Ti2PdN in R-3m
functional: TM
conventional cell volume (hexagonal axes, 12 atoms): 151.9 Å³